[r²SCAN+U] Ni3(PO4)2 in Cmce, No. 64: electron mass (along a) = 1.2 m_e, electron mass (along b) = 9.4 m_e, electron mass (along c) = 24 m_e
[r2SCAN meta-GGA] BaO3 in Aea2: magnetic moment = 0.0 μB/atom
[r²SCAN+rVV10 with HSE06 band edges] C8H12Br2O4 in P21/c, No. 14, fluorine atom occupying an oxygen lattice site, Wyckoff 4e, x = 0.45, y = 0.14, z = 0.26, equilibrated with the competing phases the compound would decompose into: formation energy with Fermi level at valence band top (charge 0) = 1.64 eV, formation energy with Fermi level at valence band top (charge -1) = 5.32 eV
[r2SCAN meta-GGA] La2Pd6As3 in P-62m: interband ε2 (3 eV) = 10, interband ε2 (5 eV) = 5.7
[r²SCAN+rVV10] ZnScInTe3 in Cmcm, No. 63: electrons per atom (filled shells, In 5p) = 1.1, electrons per atom (filled shells, Te 5s) = 1.8, band centre from the valence band top (filled shells, Te 5s) = -11.34 eV, electrons per atom (filled shells, Te 5p) = 4.7, band centre from the valence band top (filled shells, Te 5p) = -2.75 eV
[r2SCAN meta-GGA] BaFeNiAs2 in I-4m2, No. 119, (101)-oriented surface, terminated by As over Ni and, on the other side, terminated by As over Fe: mean surface energy = 0.87 J/m², mean tensile surface stress averaged over directions = 0.5 N/m
[r2SCAN meta-GGA] BaMgRhAl2 in P4/mmm: mean Bader basin volume (Ba) = 29.1 Å³, mean Bader basin volume (Mg) = 9.3 Å³, mean Bader basin volume (Rh) = 46.7 Å³, mean Bader basin volume (Al) = 16.4 Å³
[r2SCAN meta-GGA] AgZn in Cmcm: electrons per atom (filled shells, Ag 4d) = 9.9, band centre from the Fermi level (filled shells, Ag 4d) = -5.21 eV, electrons per atom (filled shells, Zn 3d) = 10, band centre from the Fermi level (filled shells, Zn 3d) = -7.81 eV
[SevenNet-0 (machine-learned potential)] Pb7S3Se3Te in R3m, No. 160: lowest optical phonon at the zone centre (negative if imaginary) = 18.70 cm⁻¹
[r²SCAN+rVV10] Ba2CeBe2As4 in C2/m, No. 12: quadrupole coupling size (Be) = 0.095 MHz, highest NQR line (Be) = 0.054 MHz
[r2SCAN meta-GGA] SrZn2As2 in P-3m1, No. 164, (0001)-oriented surface, terminated by Zn over As, from the bulk band edges: surface ionization energy = 4.6 eV
[HSE06 hybrid DFT] ordered Hg0.5Cd0.5S in I-42d, No. 122 (remark: or more): least vertical distance from the electrons' band to the next, near its edge, in HSE06 = 3 eV
[r2SCAN meta-GGA] KNa2Pu2O7 in Cmcm, No. 63: electron mass (along a) = 2.3 m_e, electron mass (along b) = 4.3 m_e, electron mass (along c) = 14 m_e
[r2SCAN meta-GGA] Au3In in P63/mmc: unscreened plasma energy of free electrons = 8.60 eV, least unscreened plasma energy over polarisations = 8.31 eV, plasmonic quality −ε1/ε2 at 633 nm = 0.68, sunlight absorbed by an opaque piece = 22 %, daylight through a 10 nm film = 31 %, width of hyperbolic range = 0.00 eV
[r²SCAN+rVV10] NpI4 in C2/c, No. 15: computed least direct gap = 0.80 eV, computed band gap with spin-orbit coupling = 0.77 eV
[r2SCAN meta-GGA] Mg5AgAu6 in Immm, No. 71: elastic constant (C44) = 56.0 GPa, elastic constant (C55) = 4.9 GPa, elastic constant (C66) = 55.4 GPa